First-principles data

Formula; Space group; Theory; Fermi-level density of states [per eV per atom]
MnNiCuAl; F-43m, cubic; r2SCAN meta-GGA; 0.43
Sc₅Rh₆Al; Immm, orthorhombic; r2SCAN meta-GGA; 0.21
YFeCuGe2; I-4m2; r2SCAN meta-GGA; 0.45
Ca₄CoSn₈; Pmm2, orthorhombic; r2SCAN meta-GGA; 0.50
YRh5P2; Immm; r2SCAN meta-GGA; 0.55
MoPd₂Ge₃; Pmc2₁, orthorhombic; r2SCAN meta-GGA; 0.29
Ti₂Ta₄W₃; P-3m1, trigonal; r2SCAN meta-GGA; 0.88
MoMnNi₆; P4/mmm, tetragonal; r2SCAN meta-GGA; 0.36
Zr₅Ru₄Pt; P4/mmm, tetragonal; r2SCAN meta-GGA; 0.61
Au5Zn6; Immm; r2SCAN meta-GGA; 0.27
Nb₅Ge₂As; I4/mcm, tetragonal; r2SCAN meta-GGA; 0.51
LaPdPtIn; P-3m1; r2SCAN meta-GGA; 0.48